{"compound": "Ca2Pd3O8", "space_group": "C2/m, #12", "system": "at 300 K", "method": "r2SCAN", "frequency below which heat is carried in 100 nm grains (50%) [cm-1]": 103, "frequency below which heat is carried in 100 nm grains (90%) [cm-1]": 233}
{"compound": "MgGe2W3O12", "space_group": "R-3c, #167", "method": "r2SCAN", "calculated band gap [eV]": 3.48}
{"compound": "Sc3Pt2Si3", "space_group": "Cmcm, #63", "method": "r2SCAN", "mean Bader charge (Sc) [e]": 1.61, "mean Bader charge (Pt) [e]": -2.01, "mean Bader charge (Si) [e]": -0.28}
{"compound": "CdSiAsP", "space_group": "I212121", "system": "holes", "method": "HSE06+SOC", "highest power factor over relaxation time (300 K) [×10¹⁰ W/(m K² s)]": 19, "highest power factor over relaxation time (600 K) [×10¹⁰ W/(m K² s)]": 47, "highest power factor over relaxation time (900 K) [×10¹⁰ W/(m K² s)]": 66}
{"compound": "Cu5Zn6", "space_group": "Immm", "method": "r2SCAN", "plasma frequency [eV]": 7.88, "rms Fermi velocity [×10⁵ m/s]": 10.5, "resistivity times mean free path [×10⁻¹⁶ Ω m²]": 8.70, "lowest plasma frequency [eV]": 7.39, "highest plasma frequency [eV]": 8.41, "resistivity times mean free path along best axis [×10⁻¹⁶ Ω m²]": 7.97}
{"compound": "C2H10N2O6P2Zn2", "space_group": "P21/c, #14", "system": "P vacancy", "method": "r2SCAN+rVV10 with HSE06 band edges", "transition level above valence band (+2/+1) [eV]": 0.71, "transition level below conduction band (+2/+1) [eV]": 6.39, "transition level above valence band (+1/0) [eV]": 1.04, "transition level below conduction band (+1/0) [eV]": 6.05, "transition level above valence band (0/-1) [eV]": 2.82, "transition level below conduction band (0/-1) [eV]": 4.28}
{"compound": "SiWO5", "space_group": "C2/c, #15", "method": "PBEsol", "formation energy [eV per atom]": -2.43}
{"compound": "ordered Hg0.25Zn0.75S", "space_group": "P-43m, #215", "system": "p-type conduction", "method": "HSE06+SOC", "highest power factor over relaxation time (300 K) [×10¹⁰ W/(m K² s)]": 17, "highest power factor over relaxation time (600 K) [×10¹⁰ W/(m K² s)]": 50, "highest power factor over relaxation time (900 K) [×10¹⁰ W/(m K² s)]": 86}